| Compound | Symmetry | Theory | Result |
|---|---|---|---|
| RhPS | P213 | DFT (LDA) | unit cell volume 174.1 Å³; number of formula units Z 4 |
| Co4Ni7Zn | P4/mmm | DFT-r2SCAN | unit cell volume (Z = 1) 129.1 Å³ |
| ScWC2 | R-3m | DFT-r2SCAN | unit cell volume (hexagonal axes) 133.2 Å³; number of formula units Z 3 |
| PbCd2ZnSe4 | Pm | DFT-PBEsol | unit cell volume 221.0 Å³; number of atoms in the cell 8 |
| WN | P63mc | PET-MAD-S 1.6 (machine-learned potential) | unit cell volume (4 atoms) 47.38 Å³ |
| Ruddlesden–Popper Sr4V3O10 | - | SevenNet-l3i5 (machine-learned potential) | unit cell volume 435.0 Å³; number of formula units Z 2 |
| GaAl3P3As | Cm | GFN1-xTB (tight binding) | unit cell volume (16 atoms) 346.8 Å³ |
| Cs5CoSO2 | P4/mmm | MS1 | unit cell volume 330.1 Å³; number of atoms in the cell 9; volume per atom 36.68 Å³ |
| Be4Te3Se | Amm2 | BEEF-vdW | unit cell volume 362.3 Å³; number of formula units Z 2 |
| Mo2CoB2 | Immm | r2SCAN+rVV10 | unit cell volume 100.8 Å³; number of atoms in the cell 10 |
| TlSbO3 | P-3 | r2SCAN+rVV10 | unit cell volume 187.8 Å³; number of formula units Z 2; volume per atom 18.78 Å³ |
| CuPt-ordered Ga0.5In0.5Sb | - | SevenNet-l3i5 (machine-learned potential) | unit cell volume (hexagonal axes) 399.8 Å³; number of atoms in the cell 12; volume per atom 33.32 Å³ |
| SrPt3P | P4mm | vdW-DF2 | unit cell volume (Z = 1) 104.0 Å³ |
| Ba2FeNbO6 | Fm-3m | PBE+U | unit cell volume (40 atoms) 550.0 Å³; volume per atom 13.75 Å³ |
| Zr3Ni4Bi4 | I-42m | DFT-r2SCAN | unit cell volume 470.8 Å³; number of atoms in the cell 22 |
| SrLaZn2Si2 | P-3m1 | MACE-MPA-0 (machine-learned potential) | unit cell volume 140.1 Å³; number of atoms in the cell 6 |
| Co3Bi | Pmna | r2SCAN+rVV10 | unit cell volume 818.4 Å³; number of atoms in the cell 48 |
| ordered Mg0.5Zn0.5O | Cm | DFT (LDA) | unit cell volume 186.2 Å³; number of atoms in the cell 16 |
| BiNiO3 | Pnma | r2SCAN+U | unit cell volume 984.0 Å³; number of formula units Z 16 |
| Zr4SiC2As | P-6m2 | DFT-r2SCAN | unit cell volume (8 atoms) 131.0 Å³ |
| LaIn3 | Pm-3m | MACE-MPA-0 (machine-learned potential) | unit cell volume (Z = 1) 110.1 Å³ |
| ThCd2 | P6/mmm | DFT-r2SCAN | unit cell volume (3 atoms) 76.23 Å³ |
| C12H10B2N2O2 | P21/c | r2SCAN+rVV10 | unit cell volume 533.1 Å³; number of formula units Z 2 |
| Gd2MgTe4 | Fd-3m | DFT-r2SCAN | unit cell volume (Z = 8) 2011 Å³ |